Simulation summary

Formula & Space group & System & Functional & Remark & Result \\
\hline
ordered Zr$_{0.5}$Ti$_{0.5}$O$_2$ & P2$_1$2$_1$2 & - & r2SCAN meta-GGA & - & field gradient Vzz (Zr) 4.85 ×10²¹ V/m²; field gradient's asymmetry (Zr) 0.91; quadrupole coupling size (Zr) 20.6 MHz; highest NQR line (Zr) 5.54 MHz; field gradient Vzz (Ti) -4.65 ×10²¹ V/m²; field gradient's asymmetry (Ti) 0.10 \\
MgAgIn & P-62m & - & r2SCAN meta-GGA & - & field gradient Vzz (Mg) -0.42 ×10²¹ V/m²; field gradient's asymmetry (Mg) 0.83; quadrupole coupling size (Mg) 2.03 MHz; highest NQR line (Mg) 0.552 MHz; field gradient Vzz (In) 6.05 ×10²¹ V/m²; field gradient's asymmetry (In) 0.43 \\
bixbyite In2O3 & Ia-3 & - & HSEsol & - & static permittivity 10.1 \\
inverse spinel nickel(II) aluminate & Imma & - & r²SCAN+U & - & largest atomic moment 1.68 μB; magnetisation 0.00 T; lead of parallel spins over the best other order -7 meV per magnetic atom \\
Ge1 In2 Pt1 S5 & C2/m & - & r²SCAN+rVV10 & - & volume 20.9 Å³ per atom \\
TiAg3Au12 & P4/mmm & - & r2SCAN meta-GGA & - & field gradient Vzz (Ti) 1.65 ×10²¹ V/m²; field gradient's asymmetry (Ti) 0.00; quadrupole coupling size (Ti) 9.84 MHz; highest NQR line (Ti) 2.11 MHz \\
Cu1 Li1 Na3 O6 Te1 & C2 & - & r2SCAN meta-GGA & - & magnetisation 0.089 T \\
Ba4 P2 Pd1 & I$\bar{4}$2d & at 300 K & r²SCAN+rVV10 & - & frequency below which heat is carried in 100 nm grains (50%) 35 cm-1; frequency below which heat is carried in 100 nm grains (90%) 92 cm-1 \\
Al1 B1 P2 & I$\bar{4}$2d & - & DD-r²SCANH & - & computed band gap 1.65 eV \\
spinel zinc aluminum selenide & - & at 300 K & r2SCAN meta-GGA & - & median free path (heat carriers) 77 nm; median speed (heat carriers) 2.9 km/s; median lifetime (heat carriers) 23 ps \\
C3 N1 V6 & R3 & - & r2SCAN meta-GGA & - & states at the Fermi level per eV per atom of its element (V 3d) 1.06; states at the Fermi level per eV per atom of its element (C 2p) 0.12; states at the Fermi level per eV per atom of its element (N 2p) 0.11 \\
Ce1 Cl6 Fr2 Rb1 & Fm$\bar{3}$m & - & HSE06 hybrid DFT & - & computed band gap 4.33 eV \\
Tl2CrSnF6 & Pmmn & - & r²SCAN+U & - & field gradient Vzz (Tl) -6.49 ×10²¹ V/m²; field gradient's asymmetry (Tl) 0.25; field gradient Vzz (Cr) -4.36 ×10²¹ V/m²; field gradient's asymmetry (Cr) 0.40; quadrupole coupling size (Cr) 15.8 MHz; highest NQR line (Cr) 8.11 MHz \\
Y1 Zr2 & P6/mmm & (21$\bar{3}$0)-oriented surface & r2SCAN meta-GGA & - & surface energy 1.64 J/m² \\
As2 Cl2 Hg6 I1 & P$\bar{1}$ & - & r²SCAN+rVV10 & - & nearest neighbours (As–As) 2.47 Å; nearest neighbours (Hg–Cl) 2.48 Å; nearest neighbours (Hg–As) 2.52 Å; nearest neighbours (Hg–I) 3.20 Å \\
Au4 In2 Pd1 & I4/mmm & - & r2SCAN meta-GGA & - & energy of formation -0.21 eV per atom \\
Cs2 F7 Fe2 O8 P3 & Aea2 & - & HSE06 hybrid DFT & - & sizes of the largest moments within atomic spheres (Fe) 4.03 μB; sizes of the largest moments within atomic spheres (F) 0.14 μB \\
P2 Pt1 Sc6 Se3 & C2/m & - & r2SCAN meta-GGA & - & interband ε2 (0.5 eV) 51; interband ε2 (0.75 eV) 30; interband ε2 (1 eV) 15; interband ε2 (1.25 eV) 10; interband ε2 (1.5 eV) 6.0; interband ε2 (2 eV) 6.3 \\
Fe1 Mo3 O6 & Pc & - & r²SCAN+U & - & largest atomic moment 3.82 μB; magnetisation 0.20 T; lead of parallel spins over the best other order -201 meV per magnetic atom \\
sarcopside Fe3(PO4)2 & P21/c & at 300 K & r²SCAN+U & - & lattice thermal conductivity (a) 4.6 W/(m K); lattice thermal conductivity (b) 5.1 W/(m K); lattice thermal conductivity (c) 4.0 W/(m K) \\
ordered LaAg$_2$In$_{0.5}$Ga$_{1.5}$ & P$\bar{4}$m2 & - & r2SCAN meta-GGA & - & states at the Fermi level per eV per atom of its element (La 5d) 1.19; states at the Fermi level per eV per atom of its element (La 4f) 0.11; states at the Fermi level per eV per atom of its element (Ag 4d) 0.097; states at the Fermi level per eV per atom of its element (In 5s) 0.047; states at the Fermi level per eV per atom of its element (In 5p) 0.47; states at the Fermi level per eV per atom of its element (Ga 4s) 0.044 \\
Rh5AgP & P4/mmm & - & r2SCAN meta-GGA & - & reflectance at 589 nm 72.04 %; refractive index at 589 nm 2.045; extinction coefficient at 589 nm 4.470; refractive index at 193 nm 1.333; extinction coefficient at 193 nm 1.494 \\
F6 K1 Rb2 W1 & Fm$\bar{3}$m & - & HSE06 hybrid DFT & - & computed least direct gap 2.70 eV \\
H4 Na2 O7 Te2 & P$\bar{1}$ & (001)-oriented surface, top layer NaO, then O, from the bulk band edges & HSE06 hybrid DFT & - & surface electron affinity 1.48 eV \\
Nb2 Ni4 O9 & Pbcn & - & r²SCAN+U & - & rms displacement along one axis at 298 K (Ni) 0.067 Å; rms displacement along one axis at 298 K (Nb) 0.058 Å; rms displacement along one axis at 298 K (O) 0.074 Å \\
Al2 Cu4 Nb1 Ti1 & P4/mmm & - & PBEsol+DMFT & - & largest lasting moment of a d shell in the paramagnet 0.459 μB; largest instantaneous moment of a d shell 1.764 μB; mass enhancement of the quasiparticles 1.288 \\
CaMn2P2 & P-3m1 & - & r2SCAN meta-GGA & - & elastic constant (C11) 123 GPa; elastic constant (C12) 39.1 GPa; elastic constant (C13) 32.1 GPa; elastic constant (C33) 128 GPa; elastic constant (C44) 51.3 GPa; elastic constant (C14) 5.8 GPa \\
Co1 F4 Ni1 & Cmmm & - & r²SCAN+U & - & elastic constant (C44) 40.1 GPa; elastic constant (C55) 43.8 GPa; elastic constant (C66) 7.5 GPa \\
Al3 As5 B1 Ga1 & R3m & R3m order with 21% unlike pairs & r2SCAN meta-GGA & - & mean electron mass 0.11 electron masses \\
Cr1 Mn1 Si2 & P2$_1$ & - & r2SCAN meta-GGA & - & nearest neighbours (Mn–Si) 2.31 Å; nearest neighbours (Cr–Si) 2.32 Å \\
Zn3 Zr2 & P4/mbm & (100)-oriented surface, 12.9 Å film & v2-sregTM & - & density of states within about 0.2 eV of the Fermi level 0.597 states/eV per atom \\
B1 Ca3 N3 & P4/mmm & $\mathrm{Li_{Ca}}$ defect, site 2h at 0.5 0.5 0.28 & r²SCAN with HSE06 band edges & further charges may be stable & transition level above valence band (0/-1) 0.28 eV; transition level below conduction band (0/-1) 1.04 eV \\